First-principles data

At the r2SCAN + SOC level, Ca2Ni4RuGe3 (space group P-4m2, No. 115) shows an anisotropy constant K of -0.58 MJ/m³ and a MCA energy of -0.58 meV per magnetic atom.